Simulation summary

| Formula | Case | Functional | Remark | Result |
|---|---|---|---|---|
| Fm$\bar{3}$m aluminum (110)/Cmm2 V$_{2}$MoO$_{8}$ (010) Schottky contact | - | r2SCAN+rVV10 with HSE06 band edges | this method failed a lab check: a barrier's change between two metals on one substrate | barrier height Φ$_{Bn}$ -0.188 eV; barrier height Φ$_{Bp}$ 2.14 eV |
| Y5Si3 on CdSe(10-10) | - | r2SCAN with HSE06 band edges | this method failed its lab check | barrier height Φ$_{Bn}$ -0.30 eV; barrier height Φ$_{Bp}$ 1.72 eV |
| divanadium carbide/4H-SiC (0001) stack | - | r2SCAN with HSE06 band edges | this method failed its lab check | barrier height Φ$_{Bn}$ 1.33 eV; barrier height Φ$_{Bp}$ 1.80 eV |
| Immm V$_{3}$B$_{4}$ (001)/C2/m gallium oxide (100) Schottky contact | - | r2SCAN+rVV10 with HSE06 band edges | this method failed a lab check: a barrier's change between two metals on one substrate | barrier height Φ$_{Bn}$ -0.199 eV; barrier height Φ$_{Bp}$ 4.37 eV |
| P4/nmm zirconium monosulfide (001)/R$\bar{3}$m sodium lutetium sulfide (10$\bar{1}$4) Schottky contact | - | r2SCAN+rVV10 with HSE06 band edges | this method failed a lab check: a barrier's change between two metals on one substrate | barrier height Φ$_{Bn}$ 0.844 eV; barrier height Φ$_{Bp}$ 2.40 eV |
| P6$_{4}$22 tantalum disilicide (10$\bar{1}$0)/I$\bar{4}$2m Zr$_{3}$GeO$_{8}$ (101) Schottky contact | - | r2SCAN+rVV10 with HSE06 band edges | this method failed a lab check: a barrier's change between two metals on one substrate | barrier height Φ$_{Bn}$ 1.19 eV; barrier height Φ$_{Bp}$ 4.52 eV |
| Yb3Ge5 on diamond(001) | - | r2SCAN with HSE06 band edges | this method failed its lab check | barrier height Φ$_{Bn}$ 4.34 eV; barrier height Φ$_{Bp}$ 0.96 eV |
| ScIn3 on diamond(110) | - | r2SCAN with HSE06 band edges | this method failed its lab check | barrier height Φ$_{Bn}$ 4.10 eV; barrier height Φ$_{Bp}$ 1.20 eV |
| Mo(110) on Ti-ended CaTiO3(010) (orthorhombic perovskite structure) | - | r2SCAN+rVV10 with HSE06 band edges | - | barrier height Φ$_{Bn}$ 0.44 eV |
| R$\bar{3}$m Pt$_{2}$Te$_{3}$ (0001)/P2$_{1}$3 RuGe (100) Schottky contact | - | r2SCAN+rVV10 with HSE06 band edges | this method failed a lab check: a barrier's change between two metals on one substrate | barrier height Φ$_{Bn}$ 0.35 eV; barrier height Φ$_{Bp}$ 0.20 eV |
| Fm$\bar{3}$m niobium nitride (100)/Ia$\bar{3}$ silver hexafluoroantimonate (100) Schottky contact, fit 2 | - | r2SCAN+rVV10 with HSE06 band edges | this method failed a lab check: a barrier's change between two metals on one substrate | barrier height Φ$_{Bn}$ 0.116 eV; barrier height Φ$_{Bp}$ 3.22 eV |
| PtSi(110)/Si$_{0.5}$Ge$_{0.5}$(111) interface with In substituted for Ge or Si | 1.25×10¹⁴ cm⁻² | r²SCAN | the Fermi level reaches a band edge; an idealized interface; this method failed its lab check | n-type Schottky barrier height 0.67 eV; p-type Schottky barrier height -0.08 eV |
| amorphous Si0.8Al0.2N1.27 on GaN | - | r2SCAN with hybrid band edges | a learned potential made the glass; this method failed a lab check: barrier for electrons | conduction band offset (Si$_{0.8}$Al$_{0.2}$N$_{1.27}$ relative to GaN) 1.712 eV |
| platinum silicide/silicon (001) stack, with B segregated at the interface | - | r2SCAN with HSE06 band edges | this method failed its lab check | barrier height Φ$_{Bn}$ 0.89 eV; barrier height Φ$_{Bp}$ 0.22 eV |
| Fm$\bar{3}$m gold (100)/P$\bar{4}$3m copper tantalum telluride (100) Schottky contact | - | r2SCAN+rVV10 with HSE06 band edges | this method failed a lab check: a barrier's change between two metals on one substrate | barrier height Φ$_{Bn}$ 0.784 eV; barrier height Φ$_{Bp}$ 0.849 eV |
| Fm$\bar{3}$m aluminum (100)/Fm$\bar{3}$m sodium iodide (100) Schottky contact | - | r2SCAN+rVV10 with HSE06 band edges | this method failed a lab check: a barrier's change between two metals on one substrate | barrier height Φ$_{Bn}$ 2.37 eV; barrier height Φ$_{Bp}$ 2.10 eV |
| R$\bar{3}$m antimony (0001)/P$\bar{3}$m1 GST (0001) Schottky contact | - | r2SCAN+rVV10 with HSE06 band edges | this method failed a lab check: a barrier's change between two metals on one substrate | barrier height Φ$_{Bn}$ -0.12 eV; barrier height Φ$_{Bp}$ 0.45 eV |
| 1L molybdenum disulfide on a gold (100) electrode | - | r2SCAN+rVV10 with HSE06 band edges | this method failed a lab check: a barrier's change between two contacts, against spectra | barrier height Φ$_{Bn}$ 0.65 eV; barrier height Φ$_{Bp}$ 1.428 eV |
| amorphous Sc0.8Nb0.2O1.7 on GaN | - | r2SCAN with hybrid band edges | a learned potential made the glass; this method failed a lab check: barrier for electrons | conduction band offset (Sc$_{0.8}$Nb$_{0.2}$O$_{1.7}$ relative to GaN) 1.386 eV |
| lithium/cadmium selenide (10$\bar{1}$0) stack | - | r2SCAN with HSE06 band edges | this method failed a lab check: a barrier's change between two contacts on one III–V crystal; this method failed a lab check: a barrier's change between two nitrides or other such compounds on Si or Ge | barrier height Φ$_{Bn}$ -0.706 eV; barrier height Φ$_{Bp}$ 2.12 eV |
| I4$_{1}$md tantalum arsenide (101)/F$\bar{4}$3m aluminum antimonide (110) Schottky contact | - | r2SCAN+rVV10 with HSE06 band edges | this method failed a lab check: a barrier's change between two metals on one substrate | barrier height Φ$_{Bn}$ 0.660 eV; barrier height Φ$_{Bp}$ 0.894 eV |
| P4/nmm zirconium silicon selenide (001)/I$\bar{4}$3d bismuth germanate (100) Schottky contact, fit 2 | - | r2SCAN+rVV10 with HSE06 band edges | this method failed a lab check: a barrier's change between two metals on one substrate | barrier height Φ$_{Bn}$ 1.94 eV; barrier height Φ$_{Bp}$ 2.64 eV |
| tungsten carbide/c-BN (001) stack | - | r2SCAN with HSE06 band edges | this method failed its lab check | barrier height Φ$_{Bn}$ 1.90 eV; barrier height Φ$_{Bp}$ 3.88 eV |
| Cmcm Y3Ge4(001) on P-43m Cu3NbS4(110) | - | r2SCAN+rVV10 with HSE06 band edges | this method failed a lab check: a barrier's change between two metals on one substrate | barrier height Φ$_{Bn}$ 0.93 eV; barrier height Φ$_{Bp}$ 1.65 eV |